Computed values

amorphous Si83Mg17 oxynitride with 67% N by r2SCAN+rVV10 (remark: a learned potential made the glass) -> S_vib(300 K) 1.40 k_B per atom, zero-point energy per atom 105 meV per atom
MoVS2Se2 (space group P3m1, No. 156) by PBEsol+DMFT -> electronic heat capacity coefficient 13.914 mJ/(mol K²)
β-ZnB4O7 by r2SCAN -> constant-volume heat capacity at 50 K 7 J/(mol K), constant-volume heat capacity at 100 K 34 J/(mol K), constant-volume heat capacity at 200 K 95 J/(mol K), constant-volume heat capacity at 298 K 149 J/(mol K), constant-volume heat capacity at 600 K 239 J/(mol K), constant-volume heat capacity at 1000 K 274 J/(mol K)
Mg2SrO3 (magnesium strontium oxide) (space group P-3m1, No. 164) by PBEsol -> C_p at 300 K 126.00 J/(mol K), S at 298.15 K 118.08 J/(mol K), zero-frequency electronic refractive index (directional average) 1.926, optical anisotropy Δn (n_e − n_o) 0.005
MgZrRhGa intermetallic (space group F-43m, No. 216) by PBEsol+DMFT -> electronic heat capacity coefficient 5.960 mJ/(mol K²)
Ce2NbWN6 (cerium niobium tungsten nitride) (space group P2_1/c, No. 14) by r2SCAN -> energy above hull (E_hull) 26 meV per atom, E_coh 6.42 eV atom⁻¹, N(E_F) 0.43 per eV per atom, γ_bare 10.1 mJ/(mol K²), volumetric mass density 8.57 g/cm³, formation energy with SOC -1.315 eV atom⁻¹
Ca7Bi3N2 (calcium bismuth nitride) (space group I4/mmm, No. 139) by r2SCAN+rVV10 -> energy above hull (E_hull) 29 meV per atom, E_coh 3.90 eV atom⁻¹, N(E_F) 0.27 per eV per atom, γ_bare 7.6 mJ/(mol K²), volumetric mass density 5.14 g/cm³, formation energy with SOC -1.168 eV atom⁻¹
V12ZnAl3 intermetallic (space group Pmmm, No. 47) by r2SCAN -> energy above hull (E_hull) 92 meV per atom, E_coh 4.40 eV atom⁻¹, N(E_F) 1.02 per eV per atom, γ_bare 38.4 mJ/(mol K²), volumetric mass density 5.77 g/cm³
AgPoF6 (space group Fm-3m, No. 225) by r2SCAN -> energy above hull (E_hull) 60 meV per atom, E_coh 3.19 eV atom⁻¹, N(E_F) 0.17 per eV per atom, γ_bare 3.28 mJ/(mol K²), volumetric mass density 4.38 g/cm³, formation energy with SOC -1.803 eV atom⁻¹
Fe7Ir intermetallic (space group Im-3m, No. 229) by r2SCAN -> entropy of lattice vibrations at 50 K 10.4 J/(mol K), entropy of lattice vibrations at 100 K 53.6 J/(mol K), entropy of lattice vibrations at 200 K 147.2 J/(mol K), entropy of lattice vibrations at 298 K 216.8 J/(mol K), entropy of lattice vibrations at 600 K 349.6 J/(mol K), entropy of lattice vibrations at 1000 K 450.4 J/(mol K)
YRh3Si2 (space group Imma) by r2SCAN -> energy above hull (E_hull) 0.0 meV per atom, E_coh 6.09 eV atom⁻¹, N(E_F) 0.16 per eV per atom, γ_bare 2.22 mJ/(mol K²), volumetric mass density 7.99 g/cm³
Li3InU3Se8 (lithium indium uranium selenide) (space group R-3m, No. 166) by r2SCAN -> energy above hull (E_hull) 43 meV per atom, E_coh 4.33 eV atom⁻¹, N(E_F) 0.24 per eV per atom, γ_bare 8.5 mJ/(mol K²), volumetric mass density 6.47 g/cm³, formation energy with SOC -1.402 eV atom⁻¹
SrCa2CuF8 (strontium calcium copper fluoride) (space group P-1, No. 2) by r2SCAN -> entropy of lattice vibrations at 50 K 23 J/(mol K), entropy of lattice vibrations at 100 K 83 J/(mol K), entropy of lattice vibrations at 200 K 209 J/(mol K), entropy of lattice vibrations at 298 K 307 J/(mol K), entropy of lattice vibrations at 600 K 502 J/(mol K), entropy of lattice vibrations at 1000 K 650 J/(mol K)
Tl2PtI5 (thallium platinum iodide) (space group Fmmm, No. 69) by r2SCAN+rVV10 -> energy above hull (E_hull) 111 meV per atom, E_coh 2.62 eV atom⁻¹, N(E_F) 0.06 per eV per atom, γ_bare 1.20 mJ/(mol K²), volumetric mass density 6.56 g/cm³, formation energy with SOC -0.310 eV atom⁻¹
Sr2YScSe4 (strontium yttrium scandium selenide) (space group P2/m, No. 10) by r2SCAN+rVV10 -> energy above hull (E_hull) 57 meV per atom, E_coh 5.02 eV atom⁻¹, N(E_F) 0.44 per eV per atom, γ_bare 8.32 mJ/(mol K²), volumetric mass density 5.09 g/cm³
BaFe2SbAs (space group I4mm, No. 107) by PBEsol+DMFT -> electronic heat capacity coefficient 13.200 mJ/(mol K²)
TaCo intermetallic (space group Pm-3m, No. 221) by PBEsol+DMFT (remark: not the ground state) -> electronic heat capacity coefficient 15.676 mJ/(mol K²)
BaZnBiF (barium zinc bismuth fluoride) (space group P4/nmm, No. 129) by r2SCAN+rVV10 -> energy above hull (E_hull) 0.0 meV per atom, E_coh 3.76 eV atom⁻¹, N(E_F) 0.07 per eV per atom, γ_bare 0.72 mJ/(mol K²), volumetric mass density 7.28 g/cm³, formation energy with SOC -1.906 eV atom⁻¹
La2Rh4Ga3Sn (space group P-4m2) by r2SCAN -> energy above hull (E_hull) 22 meV per atom, E_coh 5.00 eV atom⁻¹, N(E_F) 0.52 per eV per atom, γ_bare 12.2 mJ/(mol K²), volumetric mass density 8.64 g/cm³, formation energy with SOC -0.858 eV atom⁻¹
MnAl2SeS3 (space group P1, No. 1) by r2SCAN -> entropy of lattice vibrations at 50 K 18.9 J/(mol K), entropy of lattice vibrations at 100 K 58.8 J/(mol K), entropy of lattice vibrations at 200 K 133.0 J/(mol K), entropy of lattice vibrations at 298 K 189.7 J/(mol K), entropy of lattice vibrations at 600 K 302.4 J/(mol K), entropy of lattice vibrations at 1000 K 389.9 J/(mol K)
MnZrSe3 (manganese zirconium selenide) (space group C2/m, No. 12) by r2SCAN -> constant-volume heat capacity at 50 K 50.5 J/(mol K), constant-volume heat capacity at 100 K 91.5 J/(mol K), constant-volume heat capacity at 200 K 114.5 J/(mol K), constant-volume heat capacity at 298 K 120.0 J/(mol K), constant-volume heat capacity at 600 K 123.5 J/(mol K), constant-volume heat capacity at 1000 K 124.5 J/(mol K)
SrNiAuCd intermetallic (space group R3m, No. 160) by PBEsol+DMFT -> electronic heat capacity coefficient 5.636 mJ/(mol K²)
Ba3InNb2O9 (barium indium niobium oxide) (space group P-3m1, No. 164) by r2SCAN -> energy above hull (E_hull) 50 meV per atom, E_coh 6.08 eV atom⁻¹, N(E_F) 0.19 per eV per atom, γ_bare 6.8 mJ/(mol K²), volumetric mass density 6.69 g/cm³
NbSbF10 (space group P-1, No. 2) by r2SCAN+rVV10 -> entropy of lattice vibrations at 50 K 41 J/(mol K), entropy of lattice vibrations at 100 K 108 J/(mol K), entropy of lattice vibrations at 200 K 223 J/(mol K), entropy of lattice vibrations at 298 K 312 J/(mol K), entropy of lattice vibrations at 600 K 494 J/(mol K), entropy of lattice vibrations at 1000 K 641 J/(mol K)
NaMgBO3 (space group C2/c, No. 15) by a learned potential, harmonic, at constant volume, on a structure that the potential relaxed and DFT didn't -> harmonic heat capacity at 298 K by a learned potential 100.8 J/(mol K)
Zr3Ni4Si4 (space group Immm) by r2SCAN, harmonic, at constant volume -> C_v (r2SCAN, harmonic, T = 298 K) 242 J/(mol K)
ordered Ga0.5Al0.5N (space group P3m1, No. 156) by r2SCAN -> constant-volume heat capacity at 50 K 2.2 J/(mol K), constant-volume heat capacity at 100 K 9.2 J/(mol K), constant-volume heat capacity at 200 K 22.6 J/(mol K), constant-volume heat capacity at 298 K 32.4 J/(mol K), constant-volume heat capacity at 600 K 44.2 J/(mol K), constant-volume heat capacity at 1000 K 47.6 J/(mol K)
BaSe3 (space group Cmcm) by PET-OMAD-S (machine-learned potential) -> lowest optical phonon frequency at Γ (imaginary shown as negative) 41.92 cm⁻¹, α_V/3 (300 K) 13.96 ppm/K, Gruneisen gamma at 300 K 0.672, C_p at 300 K 97.40 J/(mol K), S at 298.15 K 184.52 J/(mol K)
La4SiSbN (space group Cmcm) by r2SCAN+rVV10 -> energy above hull (E_hull) 76 meV per atom, E_coh 5.30 eV atom⁻¹, N(E_F) 0.55 per eV per atom, γ_bare 9.03 mJ/(mol K²), volumetric mass density 6.00 g/cm³, formation energy with SOC -1.111 eV atom⁻¹
CrFePd4 intermetallic (space group P4/mmm, No. 123) by r2SCAN -> energy above hull (E_hull) 7 meV per atom, E_coh 4.26 eV atom⁻¹, N(E_F) 0.74 per eV per atom, γ_bare 10.44 mJ/(mol K²), volumetric mass density 10.29 g/cm³
Nb2SnB3 (niobium tin boride) (space group Cmmm, No. 65) by r2SCAN, harmonic -> ω_upper/ω_lower of the lowest phonon gap (r2SCAN, 1 if none) 1.67, zero-point vibrational energy (ZPVE) from the r2SCAN meta-GGA 72.4 meV per atom, DFT (r2SCAN) vibrational entropy at T = 298 K 114.6 J/(mol K)
Ba2RhIn2 intermetallic (space group C2/m, No. 12) by r2SCAN -> energy above hull (E_hull) 29 meV per atom, E_coh 3.37 eV atom⁻¹, N(E_F) 0.63 per eV per atom, γ_bare 7.40 mJ/(mol K²), volumetric mass density 6.23 g/cm³